Simulation summary

## ZnIn2HfO6 in R-3
DFT-PBE results
volume of the conventional unit cell (hexagonal axes): 388.3 Å³
number of formula units Z: 3

## PbHgS2 in P3m1
HSE06+D3 results
unit cell volume: 102.3 Å³
number of formula units Z: 1
volume per atom: 25.57 Å³

## Na3CrH6 in C2/m
HSEsol results
cell volume: 220.9 Å³
number of formula units Z: 2
volume per atom: 11.04 Å³

## YPbPO in P4/mmm
MACE-MPA-0 (machine-learned potential) results
volume of the conventional unit cell: 81.69 Å³
number of atoms in the cell: 4

## Ti3Rh4In in C2/m
DFT-r2SCAN results
unit cell volume (16 atoms): 246.1 Å³
volume per atom: 15.38 Å³

## CaMgHfZrN4 in P2/m
DFT (LDA) results
cell volume V (8 atoms): 94.82 Å³

## InGa5NP4As in R3
DFT-PBEsol results
cell volume V (hexagonal axes): 703.7 Å³
number of atoms in the cell: 36

## CoNiB in Ima2
DFT-PBEsol results
conventional cell volume (Z = 4): 100.6 Å³

## ThS2 in Fm-3m
DFT-r2SCAN results
volume of the unit cell (12 atoms): 298.1 Å³

## BeCdSn2As4 in I-4
DFT-PBEsol results
conventional cell volume: 397.2 Å³
number of formula units Z: 2
volume per atom: 24.83 Å³

## Ba3Al2MoO9 in P-3m1
DFT-r2SCAN results
unit cell volume (15 atoms): 185.4 Å³

## Ag4Hg2SeSI4 in Cm
DFT-r2SCAN results
unit cell volume: 778.1 Å³
number of atoms in the cell: 24

## TaW2ReS8 in P2/m
rev-vdW-DF2 results
conventional cell volume: 215.6 Å³
number of formula units Z: 1

## MgLaZn2Ge2 in P-3m1
BLYP results
cell volume (Z = 1): 129.6 Å³

## La3Li2Sn2 in Immm
DFT-PBEsol results
cell volume (14 atoms): 396.1 Å³

## Li11Ta3O9F4 in Cm
r2SCAN+rVV10 results
unit cell volume (108 atoms): 986.0 Å³
volume per atom: 9.130 Å³

## MgScZr in I4mm
DFT (LDA) results
cell volume: 130.8 Å³
number of formula units Z: 2

## MnS in P63/mmc
DFT-PBEsol results
volume of the conventional unit cell: 54.03 Å³
number of formula units Z: 2
volume per atom: 13.51 Å³

## CuAl11 in C2/m
EAM (force field) results
volume of the unit cell (Z = 2): 394.5 Å³

## MnCr2VTe6 in R-3
SCAN results
unit-cell volume (hexagonal axes, Z = 3): 767.7 Å³

## TiTa2Si4Ge2 in P1
DFT-r2SCAN results
unit-cell volume (Z = 1): 133.3 Å³

## La8I7 in P-6m2
DFT-r2SCAN results
unit cell volume (Z = 1): 527.7 Å³

## WZn2Ga in P4/mmm
DFT-HSE06 results
unit cell volume (4 atoms): 57.98 Å³
volume per atom: 14.49 Å³

## K2MgGeTe4 in I-42m
r2SCAN+rVV10 results
unit cell volume: 520.8 Å³
number of formula units Z: 2